Simulation summary

Fm-3m CrN (100)/I-42d CuInTe2 (103) stack; r2SCAN+rVV10 with HSE06 band edges; Ev(CrN) - Ev(CuInTe2) -0.72 eV; Ec(CrN) - Ec(CuInTe2) 0.07 eV
GaAgAt4 (I-4); r2SCAN+rVV10 shifted to the HSE06 gap; static index of refraction (electronic only) 2.35; high-frequency relative permittivity 5.55; refractive index at 589 nm 2.61; long-wavelength birefringence 0.001; birefringence value (Δn) at λ = 589 nm 0.038; absorption threshold for vertical transitions at α = 1 μm⁻¹ 2.32 eV
P-4m2 InGaP2 (112) [zincblende (110)]/P-4m2 CdZnTe2 (100) [zincblende (110)] stack; r2SCAN+rVV10 with HSE06 band edges; Ev(InGaP2) - Ev(CdZnTe2) -0.13 eV; Ec(InGaP2) - Ec(CdZnTe2) 0.12 eV
ZnCrB2O6 (R-3); HSE06 hybrid DFT; calculated bandgap energy 1.79 eV
IrScFeO6 (P-31c); r2SCAN+U; dNN(Ir–O) 1.93 Å; dNN(Fe–O) 2.04 Å; dNN(Sc–O) 2.08 Å
SnCuEr (P63/mmc); r2SCAN meta-GGA; interband part of Im ε(ω) at a photon energy of 0.5 eV 12; interband part of Im ε(ω) at a photon energy of 0.75 eV 29; interband part of Im ε(ω) at a photon energy of 1 eV 49; interband part of Im ε(ω) at a photon energy of 1.25 eV 26; interband part of Im ε(ω) at a photon energy of 1.5 eV 22; interband part of Im ε(ω) at a photon energy of 2 eV 15
palladous sulfate (PdSO4) (C2/c), substitutional N on the O site (N_O), site 8f at 0.17 0.06 0.79; HSE06 hybrid DFT; acceptor ionization energy (-1/0) 2.21 eV; (-1/0) thermodynamic transition level below the conduction band edge 0.94 eV
VCrRbS3 (P21/m); r2SCAN meta-GGA; energy separation to the next valence band of the same spin 0.05 eV